trigonal CdAm6Si2S14 in No. 143 was studied in r2SCAN meta-GGA, where its magnetic moment equals 36.00 μB/formula unit.

Pt5PdCo6 in Immm was studied in r2SCAN meta-GGA (remark: another spin order may be lower), where its magnetic moment per formula unit equals 14.61 μB.

inverse spinel NiFe2O4 in No. 74 was studied in DFT (PBE), where its total spin moment equals 1.97 μB/formula unit.

Zr2Fe in Cmcm was studied in OFR2, where its magnetic moment per formula unit equals 0.33 μB.

orthorhombic La4Si3 in No. 63 was studied in r2SCAN meta-GGA, where its magnetic moment equals 0.00 μB per formula unit.

orthorhombic Cr2Ni3Pt3 in No. 69 was studied in HSE06 hybrid DFT (remark: doubtful: the cell isn't fully relaxed; another spin order may be lower), where its net moment equals 10.26 μB per formula unit.

trigonal EuCu2Te2 in No. 164 was studied in r2SCAN+rVV10 (remark: the magnetic order is undecided), where its total magnetic moment per formula unit equals 7.0 μB.

α-NbO2 was studied in r2SCAN meta-GGA, where its net magnetic moment equals 0.00 μB/formula unit.

rhombohedral Ca2LuSbO6 in No. 146 was studied in r2SCANh, where its magnetic moment equals 0.00 μB/formula unit.

Within r2SCAN+rVV10, monoclinic AgCd2InSe4 in No. 7 is found to have a magnetic moment per formula unit of 0.00 μB.

hexagonal LaAl3Te6 in No. 181 was studied in r2SCAN+rVV10, where its total magnetic moment equals 0.00 μB per formula unit.

Within r2SCAN+rVV10, trigonal Zr6TaIn3C6Bi2 in No. 164 is found to have a total spin moment of 0.00 μB/formula unit.